[r2SCAN+rVV10] BaCa2Sb2 (space group P-3m1, no. 164): Ba c-axis RMS displacement at 298 K = 0.111 Å, r.m.s. amplitude of thermal vibration of Ba transverse to the c-axis at T = 298 K = 0.118 Å, Ca c-axis RMS displacement at 298 K = 0.118 Å, r.m.s. amplitude of thermal vibration of Ca transverse to the c-axis at T = 298 K = 0.114 Å, Sb c-axis RMS displacement at 298 K = 0.113 Å, r.m.s. amplitude of thermal vibration of Sb transverse to the c-axis at T = 298 K = 0.107 Å
[r2SCAN meta-GGA] ordered Hf0.5Ti0.5Zn3 (space group P4/mmm, no. 123): magnetization M = 0.00 μB/atom